Calculated properties

When rhombohedral ordered In₀.₈₇₅Ga₀.₁₂₅As₀.₆₂₅Sb₀.₃₇₅ (R3m) is calculated with PET-MAD-S 1.6 (machine-learned potential), the unit-cell volume (hexagonal axes, 48 atoms) is 1441 Å³.
We ran DFT-r2SCAN on trigonal La₄O₅ (P3̄m1) and found that its unit cell volume is 1167 Å³ and its number of atoms in the cell is 63.
When rhombohedral SSeW (R3m) is calculated with DFT (LDA), the unit cell volume (hexagonal axes) is 164.8 Å³ and the number of formula units Z is 3.
We ran DFT-r2SCAN on monoclinic Na₃O₅ScTh (Cm) and found that its cell volume V (Z = 2) is 267.4 Å³.
We ran DFT-r2SCAN on monoclinic AgCdInS₃ (Cm) and found that its volume of the conventional unit cell is 298.8 Å³ and its number of atoms in the cell is 12.
When orthorhombic O₄SSr (Cmcm) is calculated with DFT-HSE06, the volume of the unit cell (Z = 4) is 353.5 Å³.
We ran rVV10 on monoclinic HfSe₆Sn₂ (C2/m) and found that its conventional cell volume is 482.7 Å³ and its number of atoms in the cell is 18.
We ran DFT-PBE on orthorhombic BiBr₆Y (Fdd2) and found that its unit cell volume (64 atoms) is 2618 Å³.
When CoSn2 (I4/mcm) is calculated with DFT-r2SCAN, the unit-cell volume (12 atoms) is 216.2 Å³.
We ran MACE-MPA-0 (machine-learned potential) on MnTe (I-4m2) (remark: doubtful) and found that its volume of the conventional unit cell (4 atoms) is 132.3 Å³.
When monoclinic GeI₄Sn (P2₁/m) is calculated with rev-vdW-DF2, the unit cell volume is 465.8 Å³ and the number of formula units Z is 2.
When MoTaCN (P4/mmm) is calculated with DFT-PBEsol, the cell volume is 41.47 Å³ and the number of formula units Z is 1.